[optPBE-vdW] CoIn2Cu (#123) (remark: not the ground state): volume of the unit cell = 66.23 Å³, number of formula units Z = 1, volume per atom = 16.56 Å³
[PBEsol] Zn2HfPbO6 (#146): cell volume (hexagonal axes, Z = 6) = 710.4 Å³
[r2SCAN] AgLuZn (#189): unit cell volume (9 atoms) = 175.2 Å³, volume per atom = 19.46 Å³
[PBEsol] ScNbO4 (I41/a): unit cell volume (24 atoms) = 258.1 Å³
[r2SCAN] Sc3InSe6 (#146): unit cell volume (hexagonal axes, Z = 3) = 742.5 Å³, volume per atom = 24.75 Å³
[r2SCAN] WRu3 (#25): cell volume V (4 atoms) = 56.32 Å³
[PBE] RbEuF3 (#62): unit cell volume (20 atoms) = 423.2 Å³
[CHGNet 0.3.0 (machine-learned potential)] TlAlH4 (#140): cell volume V (24 atoms) = 280.8 Å³
[PET-OMAD-S (machine-learned potential)] CoOsAl2 (#123): unit-cell volume (4 atoms) = 49.89 Å³, volume per atom = 12.47 Å³
[r2SCAN] TaNbO5 (#26): cell volume (Z = 2) = 241.6 Å³, volume per atom = 17.26 Å³
[r2SCAN+U] V2Si4O11 (#2): unit cell volume = 392.0 Å³, number of atoms in the cell = 34, volume per atom = 11.53 Å³
[r2SCAN] Cs2Pd3 (R-3m): unit cell volume (hexagonal axes) = 505.2 Å³, number of atoms in the cell = 15
[MACE-MPA-0 (machine-learned potential)] GeSiN2O (#8): unit cell volume (20 atoms) = 262.6 Å³, volume per atom = 13.13 Å³
[r2SCAN+rVV10] Tl4TeO3 (#2): volume of the unit cell = 350.7 Å³, number of atoms in the cell = 16
[PBEsol] CaAuAs (#187): unit cell volume (Z = 1) = 66.54 Å³
[r2SCAN] vacancy-ordered double perovskite Cs2PtCl6: cell volume (Z = 4) = 1105 Å³, volume per atom = 30.70 Å³
[r2SCAN+rVV10] BaSrP2Se6 (Pc): conventional cell volume = 555.0 Å³, number of formula units Z = 2
[PET-MAD-S 1.6 (machine-learned potential)] MoGe2 (Pnma): volume of the conventional unit cell = 187.1 Å³, number of formula units Z = 4, volume per atom = 15.59 Å³
[GFN1-xTB (tight binding)] NbMoSSe3 (#156): cell volume = 109.5 Å³, number of formula units Z = 1
[r2SCAN] V3B8 (#12): unit-cell volume = 170.5 Å³, number of formula units Z = 2, volume per atom = 7.750 Å³
[PBEsol] Sr2AlVO6 (#225): cell volume (Z = 4) = 435.1 Å³
[r2SCAN] TiMo3Sn2 (P4/mbm): unit cell volume = 681.1 Å³, number of atoms in the cell = 36, volume per atom = 18.92 Å³
[r2SCAN] Ni2PtSi2 (#127): unit-cell volume = 120.8 Å³, number of atoms in the cell = 10
[r2SCAN] HfTa3C4 (#221): unit-cell volume (8 atoms) = 91.12 Å³